Computed values

DFT-r2SCAN predicts that silver vanadium trioxide (AgVO3) (P2_1/m) has a vib. entropy (50 K) of 17.0 J/(mol K), a vib. entropy (100 K) of 44.0 J/(mol K), a vib. entropy (200 K) of 89.5 J/(mol K), a vib. entropy (298 K) of 125.0 J/(mol K), a vib. entropy (600 K) of 199.5 J/(mol K) and a vib. entropy (1000 K) of 260.0 J/(mol K).

r2SCAN+rVV10 gives Sr3Te2S (I4/mmm) a vib. entropy (50 K) of 39.6 J/(mol K), a vib. entropy (100 K) of 106.8 J/(mol K), a vib. entropy (200 K) of 198.0 J/(mol K), a vib. entropy (298 K) of 255.0 J/(mol K), a vib. entropy (600 K) of 358.2 J/(mol K) and a vib. entropy (1000 K) of 434.4 J/(mol K).

DFT-r2SCAN gives Ag2HfIn intermetallic (Fm-3m) a formation energy relative to the convex hull of 80 meV per atom, a cohesive energy per atom of 3.67 eV atom⁻¹, a density of states at the Fermi energy of 0.33 per eV per atom, a band-structure Sommerfeld coefficient γ_band of 3.12 mJ/(mol K²), a mass density of 11.13 g/cm^3 and a formation energy E_f calculated with spin–orbit coupling (SOC) of -0.048 eV atom⁻¹.

DFT-r2SCAN predicts that the chromium iron phosphide CrFeP (P2_1/m) has a formation energy relative to the convex hull of 49 meV per atom, a cohesive energy per atom of 4.31 eV atom⁻¹, a density of states at the Fermi energy of 0.41 per eV per atom, a band-structure Sommerfeld coefficient γ_band of 2.85 mJ/(mol K²) and a mass density of 6.58 g/cm^3.

r2SCAN+rVV10 gives Y8SiBi5 (I-4) a formation energy relative to the convex hull of 59 meV per atom, a cohesive energy per atom of 4.67 eV atom⁻¹, a density of states at the Fermi energy of 0.48 per eV per atom, a band-structure Sommerfeld coefficient γ_band of 16.0 mJ/(mol K²), a mass density of 7.45 g/cm^3 and a formation energy E_f calculated with spin–orbit coupling (SOC) of -0.916 eV atom⁻¹.

r2SCAN, harmonic predicts that Sr5CaRu3H18 (P3m1) has a ratio of the frequencies just above and just below the lowest phonon gap in r2SCAN (1 for a gapless spectrum) of 1.66, a DFT-r2SCAN zero point energy of 139.3 meV per atom and a lattice vibrational entropy (r2SCAN, T = 298 K) of 381 J/(mol K).

DFT-r2SCAN gives Ta2NiGe (P21/m) a formation energy relative to the convex hull of 64 meV per atom, a cohesive energy per atom of 6.46 eV atom⁻¹, a density of states at the Fermi energy of 0.69 per eV per atom, a band-structure Sommerfeld coefficient γ_band of 6.52 mJ/(mol K²), a mass density of 13.41 g/cm^3 and a formation energy E_f calculated with spin–orbit coupling (SOC) of -0.348 eV atom⁻¹.

PBEsol+DMFT predicts that the nickel bismuth oxide NiBi2O6 (Pnnm) has an electronic heat capacity coefficient of 3.510 mJ/(mol K²).

r2SCAN+rVV10 predicts that CdI2-type MgI2 (P-3m1) has a Cv (T = 50 K) of 36.9 J/(mol K), a Cv (T = 100 K) of 57.9 J/(mol K), a Cv (T = 200 K) of 69.3 J/(mol K), a Cv (T = 298 K) of 72.3 J/(mol K), a Cv (T = 600 K) of 74.1 J/(mol K) and a Cv (T = 1000 K) of 74.7 J/(mol K). In experiments on it, the heat capacity is 74.8 J/(mol K) (298 K).

DFT-r2SCAN gives Ti2Nb2VB6 (Cmmm) a formation energy relative to the convex hull of 82 meV per atom, a cohesive energy per atom of 6.70 eV atom⁻¹, a density of states at the Fermi energy of 0.20 per eV per atom, a band-structure Sommerfeld coefficient γ_band of 5.3 mJ/(mol K²) and a mass density of 5.95 g/cm^3.

DFT-r2SCAN predicts that the scandium iron phosphide ScFe4P2 (P4_2/mnm) has a Cv (T = 50 K) of 28.7 J/(mol K), a Cv (T = 100 K) of 83.3 J/(mol K), a Cv (T = 200 K) of 137.2 J/(mol K), a Cv (T = 298 K) of 155.4 J/(mol K), a Cv (T = 600 K) of 169.4 J/(mol K) and a Cv (T = 1000 K) of 172.9 J/(mol K).

r2SCAN+U gives CrPoO2 (R-3m) a density of states at the Fermi energy of 0.34 per eV per atom, a band-structure Sommerfeld coefficient γ_band of 3.24 mJ/(mol K²), a mass density of 8.30 g/cm^3, a formation energy E_f calculated with spin–orbit coupling (SOC) of -1.399 eV atom⁻¹ and a N(E_F) including spin-orbit coupling of 0.26 per eV per atom.

r2SCAN+rVV10 gives GeAsTe (Pnna) a Cv (T = 50 K) of 29.1 J/(mol K), a Cv (T = 100 K) of 51.0 J/(mol K), a Cv (T = 200 K) of 66.6 J/(mol K), a Cv (T = 298 K) of 70.8 J/(mol K), a Cv (T = 600 K) of 73.8 J/(mol K) and a Cv (T = 1000 K) of 74.4 J/(mol K).

r2SCAN+rVV10 predicts that Sb–Te glass (46 at.% Sb and 54 at.% Te) (remark: a learned potential made the glass) has a vibrational entropy at 300 K of 6.09 k_B per atom and a zero-point vibrational energy of 16.8 meV per atom.

PBEsol+DMFT gives ZrMoN (P4/nmm) an electronic heat capacity coefficient of 3.087 mJ/(mol K²).

PET-OMAD-S (machine-learned potential) gives the titanium iridium platinum germanide Ti4IrPt3Ge4 (P-43m) a mean linear thermal expansivity at 300 K of 7.352 ppm/K, a Grüneisen parameter at 300 K of 1.502, a C_p(300 K) of 281.3 J/(mol K) and a 298.15 K entropy of 375.5 J/(mol K).